SrTa2N4 in Cmcm / r2SCAN meta-GGA / density 9.57 g/cm³
RbPt2Te3 in R-3m / r²SCAN+rVV10 / density 7.75 g/cm³ / energy above competing phases -23 meV/atom / cohesive energy 4.08 eV/atom
amorphous Co-B-Nb (19 at.% B and 16 at.% Nb, balance Co) / r2SCAN meta-GGA (remark: a learned potential made the glass) / density 8.44 g/cm³
Co2IrO4 in Imma / r²SCAN+U / density 8.01 g/cm³ / energy above competing phases 63 meV/atom / states at Fermi level 0.11 per eV per atom